When orthorhombic FeMoF6 (#74) is calculated with r2SCAN+U, the cell volume V is 610.6 Å³ and the number of atoms in the cell is 32.

We ran DFT-r2SCAN on orthorhombic NbW2Mo9 (#71) and found that its cell volume V is 380.5 Å³ and its number of formula units Z is 2.

When monoclinic TaNbO5 (#8) is calculated with DFT-PBEsol, the conventional cell volume (14 atoms) is 193.9 Å³.

We ran DFT (LDA) on GaNb4S8 (F-43m) and found that its unit cell volume (52 atoms) is 952.6 Å³.

When trigonal Cd6S3Se2Te (#156) is calculated with r2SCAN+rVV10, the unit cell volume (12 atoms) is 331.4 Å³ and the volume per atom is 27.62 Å³.

When tetragonal CaIr4B4 (#86) is calculated with DFT-r2SCAN, the volume of the conventional unit cell is 228.8 Å³, the number of formula units Z is 2 and the volume per atom is 12.71 Å³.

When cubic RhCo3C (#221) is calculated with DFT-r2SCAN (remark: doubtful), the cell volume V (5 atoms) is 53.99 Å³.

We ran vdW-DF-cx on marcasite iron ditelluride and found that its unit-cell volume is 124.0 Å³ and its number of atoms in the cell is 6.

We ran DFT (LDA) on RbCsGaF5 (Pmmm) and found that its volume of the unit cell is 149.5 Å³ and its number of atoms in the cell is 8.

We ran PET-MAD-S 1.6 (machine-learned potential) on monoclinic scandium(III) sulfide (#12) and found that its cell volume is 426.4 Å³ and its number of atoms in the cell is 20.

When monoclinic TaNbVO6 (#8) is calculated with DFT-r2SCAN, the conventional cell volume (18 atoms) is 224.5 Å³.

When hafnium lead carbide MAX phase is calculated with r2SCAN+rVV10, the volume of the conventional unit cell is 142.0 Å³, the number of formula units Z is 2 and the volume per atom is 17.75 Å³.

We ran DFT-HSE06 on NiCu2Sn2 (P-6m2) and found that its volume of the unit cell is 81.81 Å³ and its number of atoms in the cell is 5.

We ran OFR2 on Pb7GaSn (P312) and found that its unit cell volume is 257.3 Å³ and its number of formula units Z is 1.

We ran BEEF-vdW on NaRhSe2 (R-3m) and found that its conventional cell volume (hexagonal axes, Z = 3) is 253.1 Å³.

When monoclinic RbNaFe2O4 (#7) is calculated with DFT-PBE, the unit-cell volume is 265.8 Å³ and the number of atoms in the cell is 16.